Simulation summary

With r²SCAN+rVV10, we obtain for CsLaGeI₆ (space group No. 149) an energy separation ΔE to the next valence band of 0.45 eV.
With r²SCAN+rVV10, we obtain for BaAu₂GeSeS₃ (space group No. 1) an energy separation ΔE to the next valence band of 1.14 eV.
Calculations on PdGa₂I₈ (space group No. 12) with r²SCAN+rVV10 yield an energy separation ΔE to the next valence band of 0.09 eV.
Calculations on InVO₄ (space group No. 12) with DFT (r2SCAN) yield an energy separation ΔE to the next valence band of 0.05 eV.
Calculations on LaAgTe₂ (space group No. 14) with r²SCAN+rVV10 yield an energy separation ΔE to the next valence band of 0.06 eV.
Calculations on Ba2DyBiO6 (space group Fm-3m) with DFT (r2SCAN) yield an energy separation ΔE to the next valence band of 0.00 eV.
With DFT (r2SCAN), we obtain for K2MgF4 (space group I4/mmm) an energy separation ΔE to the next valence band of 0.00 eV.
Calculations on Na4Y3BiS8 (space group R-3m) with DFT (r2SCAN) yield an energy separation ΔE to the next valence band of 0.46 eV.
Calculations on Bi₂CuSbS₅ (space group No. 36) with DFT (r2SCAN) yield an energy separation ΔE to the next valence band of 0.06 eV.
With r²SCAN+rVV10, we obtain for RbBaPS4 (space group Pnma) an energy separation ΔE to the next valence band of 0.00 eV.
With DFT (r2SCAN), we obtain for SrGa₂O₄ (space group No. 14) an energy separation ΔE to the next valence band of 0.00 eV.
With DFT (r2SCAN), we obtain for Cs2U2W2O13 (space group P-1) an energy separation ΔE to the next valence band of 0.00 eV.
Calculations on Rb2Mg(H2P2O7)2·2H2O (space group P-1) with DFT (r2SCAN) yield an energy separation ΔE to the next valence band of 0.00 eV.
With r²SCAN+rVV10, we obtain for SrAsSe₂F (space group No. 129) an energy separation ΔE to the next valence band of 0.00 eV.
With r²SCAN+rVV10, we obtain for Sr3Ca2Bi4 (space group P21/c) an energy separation ΔE to the next valence band of 0.00 eV.
With r²SCAN+rVV10, we obtain for SiTe₂ (space group No. 122) an energy separation ΔE to the next valence band of 0.40 eV.
Calculations on Cs₂KReO₄ (space group No. 82) with DFT (r2SCAN) yield an energy separation ΔE to the next valence band of 1.91 eV.
With DFT (r2SCAN), we obtain for SrSe₂O₅ (space group No. 2) an energy separation ΔE to the next valence band of 0.02 eV.
Calculations on Ca₄BiSbS (space group No. 63) with r²SCAN+rVV10 yield an energy separation ΔE to the next valence band of 0.16 eV.
With DFT (r2SCAN), we obtain for ZnCO₃ (space group No. 62) an energy separation ΔE to the next valence band of 0.00 eV.
Calculations on wurtzite-derived BeSiN₂ with DFT (r2SCAN) yield an energy separation ΔE to the next valence band of 0.00 eV.
With r²SCAN+rVV10, we obtain for C₄H₁₂N₆O₃ (space group No. 2) an energy separation ΔE to the next valence band of 0.09 eV.
Calculations on C₁₈H₁₄O₂S₂ (space group No. 2) with r²SCAN+rVV10 yield an energy separation ΔE to the next valence band of 0.95 eV.
Calculations on CaSbO₂I (space group No. 11) with DFT (r2SCAN) yield an energy separation ΔE to the next valence band of 0.42 eV.
With r²SCAN+rVV10, we obtain for C₁₂H₁₀Br₃N₃O₂ (space group No. 2) an energy separation ΔE to the next valence band of 0.16 eV.
Calculations on SrCuPS₄ (space group No. 82) with r²SCAN+rVV10 yield an energy separation ΔE to the next valence band of 0.44 eV.